Computed values

Formula & Symmetry & Theory & Result \\
\hline
LaTaN2S & P4mm & DFT-PBEsol & Hill shear modulus 49.14 GPa; VRH-averaged elastic modulus E 128.8 GPa; elastic stiffness constant C$_{11}$ 222.9 GPa; elastic stiffness constant C$_{12}$ 109.6 GPa; elastic stiffness constant C$_{13}$ 77.10 GPa \\
Ba$_{2}$MgGa$_{7}$ & P-4m2, tetragonal & DFT-HSE06 & density of states within about 0.4 eV of the Fermi energy 0.247 states/eV per atom \\